DFT results

| formula | symmetry | case | method | lowest zone-centre optic mode frequency (negative when imaginary) [1/cm] |
|---|---|---|---|---|
| rhombohedral Ta2W3Mn | #166 | using the Ta2V3Mn cell parameters | DFT (PBEsol) | 122.2 |